First-principles data

Within DFT-LDA, orthorhombic HfVNb2N2 [#38] (remark: doubtful: it includes the strain energy of another functional's geometry) is found to have a formation energy of -1.33 eV/atom. Within r2SCAN meta-GGA, tetragonal Co5Ga4Ge [#123] is found to have a formation energy of -0.13 eV/atom. Within HSE06 hybrid DFT, CaScPO [Pmma] is found to have a formation energy of -2.28 eV/atom. tetragonal YZn8 [#139] was studied in r2SCAN meta-GGA, where its formation energy equals -0.12 eV/atom. LaYIrGa [Amm2] was studied in r2SCAN meta-GGA, where its formation energy equals -0.74 eV/atom. rhombohedral Al7P2As3Sb2 [#160] was studied in DFT (PBEsol), where its formation energy equals -0.34 eV/atom. Within r2SCAN meta-GGA, orthorhombic LaPt2Ga5 [#71] is found to have a formation energy of -0.77 eV/atom. triclinic Ga7RhTi8O28 [#1] was studied in r2SCAN meta-GGA, where its formation energy equals -2.58 eV/atom. cubic Cs2KFeCl6 [#225] was studied in r2SCAN+U+rVV10, where its formation energy equals -1.86 eV/atom. La6RhAg2C [P21/c] was studied in r2SCAN meta-GGA, where its formation energy equals -0.31 eV/atom. Within DFT (PBEsol), tetragonal AgSbSn [#107] is found to have a formation energy of 0.07 eV/atom. Within r2SCAN meta-GGA, triclinic Ir3O7 [#2] is found to have a formation energy of -0.78 eV/atom. Within r2SCAN meta-GGA, Hf2ZrNiPd3As4 [Pm] is found to have a formation energy of -0.85 eV/atom. Within r2SCAN meta-GGA, Tm2Au2In [P4/mbm] is found to have a formation energy of -0.94 eV/atom. Within r2SCAN meta-GGA, orthorhombic PdPt7Sn [#44] is found to have a formation energy of -0.18 eV/atom. Within WC, rhombohedral Ta2CrCo3 [#166] (remark: doubtful: it includes the strain energy of another functional's geometry) is found to have a formation energy of -0.23 eV/atom.